Q: What does r2SCAN+SOC give for In_Ge (4-fold site) in La2AgZn4Ge3 (space group C222, no. 21) (1 of 9 replaced)?
A: The DOS near E_F (about ±0.4 eV) is 0.278 states/eV per atom.

Task: estimate the optB86b-vdW result for Li2HfZn3 (space group P4/mmm, no. 123).
Answer: DOS near E_F (about ±0.4 eV) 0.503 states/eV per atom

Task: estimate the PBEsol result for Ag_Ni (14-fold site) in ScNi5Al4 (space group P4/mmm, no. 123) (1 of 20 replaced).
Answer: DOS near E_F (about ±0.4 eV) 0.489 states/eV per atom

Task: estimate the LDA result for MgCd5Hg2Te8 (space group Pm).
Answer: DOS near E_F (about ±0.4 eV) 0.431 states/eV per atom

Q: What does r2SCAN+SOC give for La2Pd4InSi3 (space group P-4m2, no. 115)?
A: The DOS near E_F (about ±0.4 eV) is 0.531 states/eV per atom.

Task: estimate the r2SCAN+SOC result for V_W^0 (3-fold site) in TaNbW2C3 (space group R3m, no. 160) (28-atom supercell).
Answer: DOS near E_F (about ±0.4 eV) 0.369 states/eV per atom

Task: estimate the PBEsol result for Ni_Fe in Ru3FeGa2 (space group P4/mmm, no. 123) (1 of 4 replaced).
Answer: DOS near E_F (about ±0.4 eV) 0.823 states/eV per atom, near-E_F spin polarization 6.13 %, total spin magnetic moment of the cell 2.693 Bohr magnetons and maximum spin magnetic moment on a single atom 2.404 Bohr magnetons

Q: What does r²SCAN give for TaTiNbMo5 (space group Fmm2, no. 42)?
A: The DOS near E_F (about ±0.4 eV) is 0.732 states/eV per atom and the alloy formation enthalpy from the I4/mmm parent compounds TaNb2Mo5 and TaTi2Mo5 is -10.51 meV per atom.

Task: estimate the HSE06 result for YNi4Zn8 (space group C2/m, no. 12).
Answer: DOS near E_F (about ±0.4 eV) 0.388 states/eV per atom

Task: estimate the r²SCAN result for Ca2Co2CuO5 (space group Amm2, no. 38).
Answer: DOS near E_F (about ±0.4 eV) 0.310 states/eV per atom, near-E_F spin polarization -54.93 % and maximum spin magnetic moment on a single atom 2.332 Bohr magnetons

Q: What does LDA give for Mn_Ni (next to 2 Ag, 4 Cu, 4 Ni and 2 Sn) in Ni8AgCu4Sn3 (space group Pmmm, no. 47) (1 of 16 replaced)?
A: The DOS near E_F (about ±0.4 eV) is 0.524 states/eV per atom, the near-E_F spin polarization is -7.59 %, the total spin magnetic moment of the cell is 3.477 Bohr magnetons and the maximum spin magnetic moment on a single atom is 3.726 Bohr magnetons.

Task: estimate the MS-B86bl result for URuB4 (space group Cmmm, no. 65) (uniaxial [001] strain of +2%).
Answer: DOS near E_F (about ±0.4 eV) 0.926 states/eV per atom, total energy per atom referenced to zero strain 4.525 meV per atom and stress along the uniaxial loading direction (positive for tension) 7.211 GPa

Task: estimate the r²SCAN result for Fe9Se10 (space group P-1, no. 2).
Answer: DOS near E_F (about ±0.4 eV) 0.609 states/eV per atom, near-E_F spin polarization 5.61 % and maximum spin magnetic moment on a single atom 3.319 Bohr magnetons

Q: What does r²SCAN give for Hf3Mo2WN6 (space group R32, no. 155)?
A: The DOS near E_F (about ±0.4 eV) is 0.396 states/eV per atom and the max. Γ phonon freq. (computed cell) is 614.8 cm-1.

Q: What does r²SCAN give for RuIrNi4Si6 (space group Pmm2, no. 25)?
A: The DOS near E_F (about ±0.4 eV) is 0.271 states/eV per atom, the G_VRH is 104.0 GPa, the Young's modulus (Voigt–Reuss–Hill average) is 267.2 GPa, the polycrystalline Poisson's ratio ν (Hill average) is 0.285, the longitudinal acoustic velocity (polycrystalline average) is 6.570 km/s and the v_t (polycrystal) is 3.600 km/s.

Q: What does HSE06 give for V_Ca^0 (next to 8 Ca and 6 In) in Ca4In3 (space group R-3, no. 148) (28-atom supercell)?
A: The DOS near E_F (about ±0.4 eV) is 0.456 states/eV per atom.